Simulation summary

monoclinic Sr$_3$La(CN$_2$)$_2$F$_5$ in Cm, (22$\bar{1}$)-oriented surface; r2SCAN meta-GGA; surface formation energy 0.73 J/m2
hexagonal SrGaAsO in P6$_3$mc, (11$\bar{2}$0)-oriented surface; r2SCAN meta-GGA; surface formation energy 0.75 J/m2